{"formula": "Al5PBi2Sb2", "sg": "R3m", "xc": "PET-OMat-S (machine-learned potential)", "conventional cell volume (hexagonal axes) [Å³]": 882.9, "number of atoms in the cell": 30}
{"formula": "La₆Al₂NO", "sg": "Fm3̄m, no. 225", "xc": "GGA-PBEsol", "conventional cell volume [Å³]": 997.8, "number of formula units Z": 4}
{"formula": "Zr₃O₂", "sg": "Cm, no. 8", "xc": "r²SCAN", "conventional cell volume (150 atoms) [Å³]": 2235, "volume per atom [Å³]": 14.90}
{"formula": "TaNiSi₃", "sg": "Cmmm, no. 65", "xc": "HSE", "conventional cell volume (Z = 4) [Å³]": 280.4}
{"formula": "BaSrZrS4", "sg": "P21/m", "xc": "PET-MAD-S 1.6 (machine-learned potential)", "conventional cell volume [Å³]": 410.9, "number of atoms in the cell": 14, "volume per atom [Å³]": 29.35}
{"formula": "Ti2NbCu6Al3", "sg": "P4/mmm", "xc": "GGA-PBEsol", "conventional cell volume (Z = 1) [Å³]": 161.2}
{"formula": "YAl2N3", "sg": "P3m1", "xc": "DFT-LDA", "conventional cell volume [Å³]": 74.42, "number of formula units Z": 1, "volume per atom [Å³]": 12.40}
{"formula": "Pt₅CuZn₄", "sg": "P4/mmm, no. 123", "xc": "GGA-PBEsol", "conventional cell volume (Z = 1) [Å³]": 138.3}
{"formula": "orthorhombic chrome carbide", "xc": "PBE+D3", "conventional cell volume (Z = 4) [Å³]": 171.2}
{"formula": "half-Heusler MgCuSb", "sg": "F-43m", "xc": "GGA-PBE", "conventional cell volume [Å³]": 243.7, "number of atoms in the cell": 12}
{"formula": "Sn2Si3", "sg": "Imm2", "xc": "GFN1-xTB (tight binding)", "conventional cell volume (20 atoms) [Å³]": 520.1}
{"formula": "CsRb₆GdO₅", "sg": "R3, no. 146", "xc": "GGA-PBE", "conventional cell volume (hexagonal axes, 39 atoms) [Å³]": 1112, "volume per atom [Å³]": 28.50}
{"formula": "NbMnFe4", "sg": "P-6m2", "xc": "GGA-PBE", "conventional cell volume [Å³]": 152.5, "number of atoms in the cell": 12}
{"formula": "ZnPd₂Al₄", "sg": "Cmmm, no. 65", "xc": "r²SCAN", "conventional cell volume (14 atoms) [Å³]": 217.4}
{"formula": "Hf4PtS6Se4", "sg": "P3m1", "xc": "rVV10", "conventional cell volume [Å³]": 349.3, "number of atoms in the cell": 15}
{"formula": "Ni₂FeO₄", "sg": "Fd3̄m, no. 227", "xc": "r²SCAN", "conventional cell volume (Z = 8) [Å³]": 549.9, "volume per atom [Å³]": 9.820}